Computed values

When ScTaB3 (space group Cmcm) is calculated with r2SCAN, the energy of formation is -0.89 eV/atom. We ran r2SCAN on Zr2Sb (space group C2/m) and found that its energy of formation is -0.73 eV/atom. We ran r²SCAN+U on Ca2MnOsO6 (space group P21/c) and found that its energy of formation is -2.38 eV/atom. We ran PBEsol on Ca7As3O2 (space group I4/mmm) and found that its energy of formation is -1.73 eV/atom. When Ca6Ag2Sn7 (space group C2/m) is calculated with r2SCAN, the energy of formation is -0.61 eV/atom. When NiCu3Al3 (space group R3m) is calculated with HSE06, the energy of formation is -0.19 eV/atom. When CuAgGe2N2O2 (space group Pm) is calculated with MACE-MPA-0 (machine-learned potential), the energy of formation is -0.57 eV/atom. When Ca3ScNSb2 (space group Immm) is calculated with revTPSS (remark: doubtful: it includes the strain energy of another functional's geometry), the energy of formation is -1.25 eV/atom. We ran r2SCAN on a random alloy of Mn0.5Y0.5CoGe (space group Pnma) and found that its energy of formation is -0.36 eV/atom. We ran MS1 on W2MnCr3 (space group Amm2) and found that its energy of formation is 0.17 eV/atom. When Ru7B3 (space group P63mc) is calculated with r2SCAN, the energy of formation is -0.14 eV/atom. When LiTlZnS2 (space group I-4m2) is calculated with r2SCAN, the energy of formation is -0.94 eV/atom. When ZrTa3Si3Ge (space group Pm) is calculated with vdW-DF-cx, the energy of formation is -0.46 eV/atom. When MnFeB2 (space group Amm2) is calculated with r2SCAN, the energy of formation is -0.39 eV/atom. We ran LDA on TaO2At (space group Cmcm) (remark: doubtful: it includes the strain energy of another functional's geometry) and found that its energy of formation is -2.38 eV/atom. When MgAs2O4 (space group P42/mbc) is calculated with r2SCAN, the energy of formation is -1.82 eV/atom. When Pd2C (space group I4/mcm) is calculated with PET-MAD-S 1.6 (machine-learned potential), the energy of formation is 0.86 eV/atom. When K3TiOF5 (space group Cm) is calculated with r2SCAN, the energy of formation is -3.27 eV/atom. We ran rev-vdW-DF2 on ZrMoSe4 (space group P2/m) and found that its energy of formation is -0.84 eV/atom. When La4Sb3Te (space group P2/c) is calculated with r²SCAN+rVV10, the energy of formation is -1.64 eV/atom. We ran PET-OMat-S (machine-learned potential) on Ti6CoPt (space group I4/mmm) and found that its energy of formation is -0.34 eV/atom. When CdSn4Te5 (space group I4/mmm) is calculated with revTPSS (remark: doubtful: it includes the strain energy of another functional's geometry), the energy of formation is -0.31 eV/atom. When AgZrF6 (space group P-1) is calculated with r2SCAN, the energy of formation is -2.96 eV/atom. When Ca2PtGeP4 (space group P1) is calculated with r2SCAN, the energy of formation is -0.89 eV/atom.